Computed values

* GaSF in Amm2: HSE06+D3 (remark: doubtful: two programs disagree under rev-vdW-DF2) unit-cell volume (Z = 2) 123.0 Å³
* BaLaPd2Sb2 in #164: HISS conventional cell volume 166.3 Å³, number of atoms in the cell 6, volume per atom 27.71 Å³
* Hf5RuZn4 in #123: DFT (r2SCAN) volume of the conventional unit cell 174.7 Å³, number of formula units Z 1, volume per atom 17.47 Å³
* Cr6SnSi in #200: DFT (r2SCAN) unit cell volume 99.55 Å³, number of formula units Z 1